DFT (r2SCAN) predicts that AgOsO$_{3}$ [Fd$\bar{3}$m, no. 227] has a unit cell volume (Z = 16) of 1053 Å³.
DFT (r2SCAN) predicts that BaTa$_{2}$O$_{6}$ [Cmcm, no. 63] has a unit cell volume of 529.2 Å³, a number of formula units Z of 4 and a volume per atom of 14.70 Å³.
DFT (PBEsol) predicts that WNi$_{3}$Ru [Cm, no. 8] has a unit cell volume (10 atoms) of 120.2 Å³.
hybrid DFT (HSE06) gives Sr$_{2}$CaRuO$_{6}$ [Fm$\bar{3}$m, no. 225] (remark: not the ground state) a unit cell volume of 547.3 Å³ and a number of atoms in the cell of 40.
MS-B86bl gives AlGa2 [Fd-3m] a unit cell volume (Z = 8) of 426.9 Å³.
PET-OMat-S (machine-learned potential) predicts that Fe$_{2}$ZrSi$_{2}$ [I4/mmm, no. 139] has a unit cell volume of 138.1 Å³, a number of atoms in the cell of 10 and a volume per atom of 13.81 Å³.
DFT (r2SCAN) predicts that BiSeBr [Pnma] has a unit cell volume of 383.8 Å³ and a number of atoms in the cell of 12.
DFT (r2SCAN) predicts that Fe2TiAl [Fm-3m] has a unit cell volume (Z = 4) of 197.9 Å³ and a volume per atom of 12.37 Å³.
DFT (r2SCAN) gives V$_{2}$W$_{3}$Hg [P4/nmm, no. 129] a unit cell volume of 192.0 Å³ and a number of atoms in the cell of 12.
vdW-DF2 gives SrB$_{4}$O$_{7}$ [Pmn2$_{1}$, no. 31] a unit cell volume (24 atoms) of 212.9 Å³.
DFT (r2SCAN) gives NiAg$_{27}$In$_{4}$ [Pm$\bar{3}$m, no. 221] a unit cell volume (Z = 1) of 562.6 Å³.
r2SCAN+rVV10 predicts that ThSiSe [I4/mmm, no. 139] has a unit cell volume (12 atoms) of 281.3 Å³.